According to r2SCAN+rVV10, orthorhombic bismuth selenobromide [Pnma] has a volume of the unit cell (12 atoms) of 357.4 Å³.